Ca2Pt3Ga (space group R-3m); r2SCAN; cell volume (hexagonal axes, Z = 3) 333.0 Å³; volume per atom 18.50 Å³